{"compound": "Mn₂Ta", "space_group": "P6₃/mmc", "method": "revTPSS", "remark": "doubtful; other calculations of this phase find no net moment", "total magnetic moment [μB/formula unit]": 1.21}
{"compound": "Mn₂YbGe₂", "space_group": "I4/mmm", "method": "r2SCAN meta-GGA", "remark": "4f moments left out; other calculations of this phase find no net moment", "total magnetic moment [μB/formula unit]": 4.86}
{"compound": "Mg₂MnC₃N₆", "space_group": "P6₃/mcm", "method": "r2SCAN meta-GGA", "total magnetic moment [μB/formula unit]": 0.00}
{"compound": "LiMnNiSn", "space_group": "F-43m", "method": "DFT (PBE)", "total magnetic moment [μB/formula unit]": 4.03}
{"compound": "Fe₂ZrSi₂", "space_group": "I4/mmm", "method": "r2SCAN meta-GGA", "total magnetic moment [μB/formula unit]": 0.00}
{"compound": "Ni₂Fe₅", "space_group": "C2/m", "method": "DFT (PBEsol)", "total magnetic moment [μB/formula unit]": 12.92}
{"compound": "V₃Bi₂Ca₃O₁₄", "space_group": "P-1", "method": "r2SCAN meta-GGA", "total magnetic moment [μB/formula unit]": 0.00}
{"compound": "anti-K2NiF4-type Ba₄Sb₂O", "method": "r2SCAN meta-GGA", "total magnetic moment [μB/formula unit]": 0.00}
{"compound": "Pt₄KGe", "space_group": "P-6m2", "method": "HSE06+D3", "total magnetic moment [μB/formula unit]": 0.00}
{"compound": "mu-Co₇Mo₆", "method": "DFT (PBEsol)", "total magnetic moment [μB/formula unit]": 1.65}
{"compound": "MoTaTi", "space_group": "Cm", "method": "r2SCAN meta-GGA", "total magnetic moment [μB/formula unit]": 0.00}
{"compound": "1T-PtSe2", "space_group": "P-3m1", "method": "HSE06+D3", "total magnetic moment [μB/formula unit]": 0.00}
{"compound": "Ga₁₈La₁₂Cs₅Ge₁₀", "space_group": "Pmm2", "method": "r²SCAN+rVV10", "remark": "the magnetic order is undecided", "total magnetic moment [μB/formula unit]": 0.64}
{"compound": "Ba3SrMn4F16", "space_group": "Cm", "method": "PBE+U", "total magnetic moment [μB/formula unit]": 0.00}
{"compound": "KPO₂F₂", "space_group": "Pnma", "method": "PBE0", "total magnetic moment [μB/formula unit]": 0.00}
{"compound": "VAcO₃", "space_group": "Pm-3m", "method": "r²SCAN+rVV10", "total magnetic moment [μB/formula unit]": 0.00}
{"compound": "Zn₃CdTe₄", "space_group": "I-42m", "method": "r2SCAN meta-GGA", "total magnetic moment [μB/formula unit]": 0.00}
{"compound": "ZnCuP₂O₇", "space_group": "C2/m", "method": "HSE06 hybrid DFT", "remark": "not the ground state", "total magnetic moment [μB/formula unit]": 1.00}
{"compound": "Ti5As2", "space_group": "Pnma", "method": "r²SCAN+rVV10", "remark": "the magnetic order is undecided", "total magnetic moment [μB/formula unit]": 0.31}
{"compound": "Li₄CN₂F₂", "space_group": "Pmna", "method": "HSE06 hybrid DFT", "total magnetic moment [μB/formula unit]": 0.00}
{"compound": "La2BeO4", "space_group": "I-42d", "method": "r2SCAN meta-GGA", "total magnetic moment [μB/formula unit]": 0.00}
{"compound": "Ni₂CuPt₂Fe₂", "space_group": "C2/m", "method": "DFT (PBEsol)", "remark": "another spin order may be lower", "total magnetic moment [μB/formula unit]": 7.38}
{"compound": "AlFeMnMo", "space_group": "P4mm", "method": "r2SCAN meta-GGA", "total magnetic moment [μB/formula unit]": 0.00}
{"compound": "Ni₄CoMn", "space_group": "Pmm2", "method": "r2SCAN meta-GGA", "remark": "another spin order may be lower", "total magnetic moment [μB/formula unit]": 8.36}